Crystal  Symmetry  Case  Theory  Remark  Result
monoclinic Mo4S3Se2Te3  Cm  Bi_Te center (site 3 of 3), 1 in 6  PET-MAD-S 1.6+D3(BJ) (machine-learned potential)  -  substitutional energy 0.9 eV
cubic Li-Sn compound Li3Sn  Fm-3m  wavelength: 555, thickness: 10  PBEsol  -  reflectance contrast between polarisations at 555 nm 0 points
tetragonal Li2TeCl6  P42/mnm  -  r2SCAN+rVV10  -  enthalpy of formation -1.4 eV per atom
cubic yttrium ruthenium antimonide (YRuSb)  F-43m  -  r²SCAN  -  average volume per atom 23 Å³ per atom
tetragonal chromium titanium vanadium oxide (CrTiVO6)  P42nm  -  PBE  -  enthalpy of formation -2.4 eV per atom
rhombohedral BiSbSe3  R3m  free-standing 2D crystal, 2 layers  LDA (VWN)  doubtful: it includes the strain energy of another functional's geometry  energy of cleavage 0.3 J/m2
monoclinic rubidium nitride (RbN3)  C2/m  -  r2SCAN+rVV10  -  average volume per atom 18 Å³ per atom
rhombohedral Fe2CrO3F3  R-3  -  r2SCAN+U  -  formation energy with respect to competing phases 64 meV/atom